SnBi$_2$S$_4$ (C2/m) was studied in r²SCAN+rVV10, where its energy above the ground-state hull equals 88 meV/atom, its crystal binding energy relative to isolated atoms equals 3.37 eV/atom, its theoretical density equals 5.80 g cm⁻³ and its E$_{form}$ (SOC) equals -0.292 eV/atom.
AgIrMg$_4$La$_2$ (Amm2) was studied in DFT (r2SCAN), where its density of states at the Fermi energy including spin-orbit interaction equals 0.50 per eV per atom.
Mo$_6$LaTe$_8$ (R$\bar{3}$) was studied in r²SCAN+rVV10, where its small-sphere absorption in water over the 400–700 nm range equals 6.8 μm²/μm³ and its small-sphere absorption in water over the 700–1350 nm range equals 2.1 μm²/μm³.
Within DFT (r2SCAN), GaRaH$_5$ (P2$_1$) is found to have an electron DOS mass m$_{de}$ of 2.4 mₑ, an effective DOS N$_c$ (T = 300 K) of 9.6e+19 cm⁻³, a CB1–CB2 separation of 0.00 eV, a hole effective mass of 1.8 mₑ, a valence-band density-of-states effective mass of 2.0 mₑ and an effective density of states for holes at T = 300 K of 6.9e+19 cm⁻³.
Rb3TaTe4 (I-43m) was studied in r²SCAN+rVV10, where its occupation n_4p per Rb atom equals 6.0, its band center ε_4p − E$_{VBM}$ of occupied Rb states equals -10.98 eV, its occupation n_5d per Ta atom equals 3.7, its band center ε_5d − E$_{VBM}$ of occupied Ta states equals -1.80 eV, its occupation n_5s per Te atom equals 1.8 and its band center ε_5s − E$_{VBM}$ of occupied Te states equals -9.81 eV.
Pd3Au2In3 (P63/mcm) was studied in DFT (r2SCAN), where its hyperbolic bandwidth equals 0.00 eV and its average interband ε₂ between 800 and 2500 nm equals 41.
Within DFT (r2SCAN), BaZn2In2 (I4/mmm) is found to have a magnitude of e²qQ/h at the Zn site of 4.63 MHz, a frequency of the uppermost Zn NQR line of 1.39 MHz, an EFG V$_{zz}$ (In) of -8.57 ×10²¹ V/m², an In quadrupolar asymmetry parameter η$_Q$ of 0.00, a magnitude of e²qQ/h at the In site of 160 MHz and a frequency of the uppermost In NQR line of 26.7 MHz.
VMnCs$_2$S$_4$ (Fddd) was studied in r²SCAN+rVV10, where its energy above the ground-state hull equals 16 meV/atom, its crystal binding energy relative to isolated atoms equals 4.14 eV/atom and its theoretical density equals 3.46 g cm⁻³.
Co$_2$As$_2$O$_7$ (P$\bar{1}$) was studied in r²SCAN+U, where its NN As–O separation equals 1.63 Å and its NN Co–O separation equals 1.99 Å.
the Al2BiAs (211) surface (I-42d) was studied in r²SCAN+rVV10, where its γ$_{surf}$ equals 0.80 J/m².
AlGaB$_2$P$_4$ (Pm) was studied in hybrid DFT (HSE06), where its lowest optical phonon frequency at Γ (imaginary shown as negative) equals 93.42 1/cm.
FeMnCaSi$_2$ (I$\bar{4}$m2) was studied in DFT (r2SCAN) (remark: metallic, and in good metals electrons carry most of the heat), where its Pugh's ductility index (B/G) equals 1.35, its compressional wave velocity equals 6.35 km/s, its shear-wave speed c$_s$ equals 3.88 km/s, its average sound velocity equals 4.28 km/s, its T$_D$ equals 502 K and its minimum phonon thermal conductivity equals 1.2 W/(m K).
Within r²SCAN+U, Mg30CoHfO32 (P4/mmm) is found to have an atomic volume of 9.5 Å^3/atom.
The (110) surface of Ba8In8O19 (Cm) (ending in Ba over O and In2O3, from the bulk band edges) was studied in hybrid DFT (HSE06), where its surface electron affinity equals 1.67 eV.
Within r²SCAN+rVV10, C$_{12}$H$_{17}$NO$_4$S (P2$_1$) is found to have a hole effective mass along the b axis of 7.7 mₑ and an effective mass of holes at 2° to the a-axis of 8.2 mₑ.
Within DFT (r2SCAN), TaO$_2$ (I4$_1$/a) (at a temperature of 300 K) is found to have a median heat-carrier MFP of 25 nm, a κ-weighted median phonon speed of 2.7 km/s and a median phonon lifetime (heat-carrying modes) of 7.0 ps.
Within DFT (r2SCAN), BiMnAs$_2$O$_8$ (I$\bar{4}$m2) is found to have an asymptotic Curie temperature of 146 K.
Within r²SCAN+rVV10, glassy Si$_{0.72}$Li$_{0.28}$O$_{1.58}$ (remark: a learned potential made the glass) is found to have a phonon heat capacity C$_v$(500 K) in the harmonic approximation of 1.08 J/g·K and a phonon heat capacity C$_v$(600 K) in the harmonic approximation of 1.15 J/g·K.
Ga$_4$Ni$_5$V (P4/mmm) was studied in r²SCAN + SOC, where its magnetic polarization J (spin only) equals 0.21 T.
Within r²SCAN+U, Eu$_2$CoS$_2$O$_{14}$Te$_2$ (P$\bar{1}$) is found to have a calculated energy gap including spin-orbit interaction of 0.00 eV.
GdCo2Si2 (I4/mmm) was studied in DFT (r2SCAN), where its average interband ε₂ between 800 and 2500 nm equals 35.
Within DFT (r2SCAN), MoTa$_2$Ti$_6$ (P$\bar{3}$) is found to have a density of states at the Fermi energy of 0.96 per eV per atom.
AlScN$_2$ (R3m) (+2% uniaxial strain parallel to [0001]) was studied in GLLB-SC, where its calculated E$_g$^dir equals 5.579 eV.
C26H30N2NiO4P2S4 (P-1) was studied in r²SCAN+rVV10, where its calculated band-gap energy equals 2.10 eV.